Simulation summary

With r2SCAN+rVV10, we obtain for Cu2Te (#12) a magnetic moment of 0.00 μB/formula unit.
Calculations on TlPb2BiAsF5 (#156) with rev-vdW-DF2 yield a magnetic moment of 0.00 μB/formula unit.
Calculations on Fe5Si (#123) with AM05 yield a magnetic moment of 11.04 μB/formula unit.
With r²SCAN, we obtain for MoPF6 (R-3) (remark: another spin order may be lower) a magnetic moment of 3.00 μB/formula unit.
With r2SCAN+rVV10, we obtain for AlF3 (#191) a magnetic moment of 0.00 μB/formula unit.
Calculations on FeBrCl2 (#15) with r2SCAN+U+rVV10 yield a magnetic moment of 0.00 μB/formula unit.
Calculations on Mn2Co3Sb (#164) with r²SCAN yield a magnetic moment of 10.00 μB/formula unit.
Calculations on Gd2Cu9Mn3P7 (#6) with PBE+U (remark: another spin order may be lower) yield a magnetic moment of 9.74 μB/formula unit.